First-principles data

crystal & system & method & remark & highest thermodynamically stable charge state [e] \\
\hline
fluorite CaF$_{2}$ & calcium–fluorine divacancy (V$_{Ca}$–V$_{F}$) & HSE06 & the host may rearrange around v_Ca–v_F(+2); a lower state of v_Ca–v_F(+2) may be missing; shallow levels aren't counted & 2 \\
low quartz (SiO$_{2}$) & pair made of a zirconium-for-silicon substitution and the lithium interstitial (Zr$_{Si}$–Li$_{i}$) & HSE06 & shallow levels aren't counted & 1 \\